Calculated properties

wurtzite GaN in P63mc, hexagonal by PET-MAD-S 1.6+D3(BJ) (machine-learned potential) => unit cell volume (4 atoms) 45.08 Å³
Li2Zn2AlSb in R3m by PET-OMAD-S (machine-learned potential) => volume of the unit cell (hexagonal axes) 328.2 Å³, number of atoms in the cell 18
Ge8S3Se4Te in R3m by PBEsol (remark: doubtful: it relaxed to a cell whose proportions differ from the given one's by over 8%) => conventional cell volume (hexagonal axes) 1027 Å³, number of formula units Z 3
ZnC2N2S2 in C2/c, monoclinic by r2SCAN => unit cell volume 497.9 Å³, number of formula units Z 4